Calculated properties

r2SCAN+rVV10, harmonic predicts that RuSeTe in P2_13 (element: Te) has a ratio of the lowest phonon gap's upper edge to its lower (1 if there is no gap) by r2SCAN of 1, a zero-point energy by r2SCAN of 34.7 meV per atom, a vibrational entropy at 298 K by r2SCAN of 89.1 J/(mol K), a mean frequency of Te's vibrations by r2SCAN of 165 cm⁻¹, a mean force constant of Te by r2SCAN of 224 N/m and a root-mean-square displacement of Te along one axis at 0 K by r2SCAN of 0.0302 Å. DFT-r2SCAN gives B6NbSc2 in P6/mmm an energy above hull of 0.0 meV/atom, a cohesive energy of 6.69 eV/atom, a states at Fermi level of 0.18 per eV per atom, an unenhanced Sommerfeld coefficient of 3.78 mJ/(mol K²) and a density of 4.75 g/cm³. DFT-r2SCAN predicts that GaIn5Y6 in Cmmm has an energy above hull of 44 meV/atom, a cohesive energy of 3.90 eV/atom, a states at Fermi level of 0.48 per eV per atom, an unenhanced Sommerfeld coefficient of 13.6 mJ/(mol K²) and a density of 6.30 g/cm³. DFT-r2SCAN gives Sr3Zn4Ga2 in C2/m an energy above hull of 56 meV/atom, a cohesive energy of 2.19 eV/atom, a states at Fermi level of 0.47 per eV per atom, an unenhanced Sommerfeld coefficient of 9.90 mJ/(mol K²) and a density of 5.07 g/cm³.